First-principles data

We ran r²SCAN+rVV10 on cubic TiN(100) covered by orthorhombic Fe3Al2Si4(001) and found that its work of interfacial separation is 2.76 J m⁻², its shortest nearest-neighbour distance across the interface is 1.90 Å and its Φ(Fe3Al2Si4) − Φ(TiN) is 1.18 eV.